Calculated properties

Na₃Sr₃P₂Sb in P6̄2m, hexagonal by LDA => unit cell volume (Z = 1) 230.2 Å³, volume per atom 25.58 Å³
LaI3 in P63/mmc by HSE06+D3 => unit cell volume (8 atoms) 376.4 Å³, volume per atom 47.05 Å³
Zn₃O₂Te in Imm2, orthorhombic by PBE => volume of the conventional unit cell (12 atoms) 198.8 Å³, volume per atom 16.57 Å³
FeNi₂B₃ in C2/m, monoclinic by PBE => unit-cell volume 192.1 Å³, number of formula units Z 4, volume per atom 8.005 Å³
ZrTiS2Se2 in Pm by PBE+D3(BJ) => volume of the conventional unit cell 126.6 Å³, number of formula units Z 1
YCu₃Al₂O₆ in C2/m, monoclinic by r2SCAN => unit cell volume 275.8 Å³, number of formula units Z 2
Ta₂Os in I4/mmm, tetragonal by r2SCAN => unit cell volume 99.60 Å³, number of atoms in the cell 6
Ca4N2Se in Cmcm by r2SCAN => volume of the conventional unit cell (Z = 4) 552.2 Å³